Simulation summary

- C10H12Cu2N10O2 (P21/c): r²SCAN+rVV10 energy of formation -0.1 eV per atom
- PtIr3Nb4 (P2/m): DFT (r2SCAN) theoretical band gap 0.0 eV
- Hg3K6O (C2/m): DFT-PBEsol volume 36 Å³ per atom
- In2TiO3 (Pnma): r²SCAN+U energy above hull 119 meV/atom, density 5.04 g/cm³